First-principles data

Crystal, Space group, Theory, Remark, Result
NASICON-type AgHf2(PO4)3, -, r2SCAN meta-GGA, -, shear modulus G 50.1 GPa; Young modulus 132 GPa; Poisson's ratio ν 0.32; mass density 4.87 g cm⁻³; incompressibility K 123 GPa; universal elastic anisotropy (A_U) 0.30
K2PbThS4, No. 10, r2SCAN+rVV10, -, volume per atom 28.1 Å3/atom
SrCaPd2Zn, No. 44, r2SCAN meta-GGA, -, R at λ = 450 nm 43 %; R at λ = 550 nm 51 %; R at λ = 633 nm 50 %; R at λ = 650 nm 54 %
Sc2MgZr3, No. 63, r2SCAN meta-GGA, "metallic, and in good metals electrons carry most of the heat", bulk/shear modulus ratio 2.06; longitudinal wave velocity 4.95 km/s; shear sound velocity 2.69 km/s; mean sound velocity v_m 3.00 km/s; characteristic Debye temperature Θ 312 K; glass limit of κ_lat 0.70 W m-1 K-1